Simulation summary

In₃CuCa (I4mm) by r²SCAN -> dip position in the reflection spectrum 540 nm, dip reflectivity R_dip 59 %
Os₃W (P6₃/mmc) by r²SCAN -> dip position in the reflection spectrum 600 nm, dip reflectivity R_dip 48 %
CaScB₂O₆ (R-3) by r²SCAN -> dip position in the reflection spectrum 500 nm, dip reflectivity R_dip 2 %
La3Cu2Al3 (Cmcm) by r²SCAN -> dip position in the reflection spectrum 630 nm, dip reflectivity R_dip 57 %
Ga₃YSr (Cmcm) by r²SCAN -> dip position in the reflection spectrum 420 nm, dip reflectivity R_dip 39 %
HfInTe₂ (P-3m1) by r²SCAN+rVV10 -> dip position in the reflection spectrum 540 nm, dip reflectivity R_dip 29 %
YZrGa4 (Immm) by r²SCAN -> dip position in the reflection spectrum 460 nm, dip reflectivity R_dip 47 %
CuPt₃La₂Sb₄ (P-4m2) by r²SCAN -> dip position in the reflection spectrum 700 nm, dip reflectivity R_dip 46 %
Zn₂Cu (Cmcm) by r²SCAN -> dip position in the reflection spectrum 560 nm, dip reflectivity R_dip 31 %
InMg₂Sc (Amm2) by r²SCAN -> dip position in the reflection spectrum 400 nm, dip reflectivity R_dip 51 %
Ga₅Zn₃Ba₂ (Ibam) by r²SCAN -> dip position in the reflection spectrum 510 nm, dip reflectivity R_dip 54 %
Ca₄Te₃ (R-3m) by r²SCAN+rVV10 -> dip position in the reflection spectrum 480 nm, dip reflectivity R_dip 15 %